DFT results

Crystal & Space group & Theory & Result \\
\hline
CeGeO4 & I41/amd & DFT-r2SCAN & optical dielectric constant 5.35; min. optical phonon freq. (Γ point) 95 cm⁻¹; ω_max(Γ) with LO–TO splitting 827 cm⁻¹; average frequency ω_avg of the polar lattice vibrations 204 cm⁻¹ \\
Li11Sn4 & Pm-3m & DFT-PBEsol & magnetic moment per atom 0.00 μB/atom \\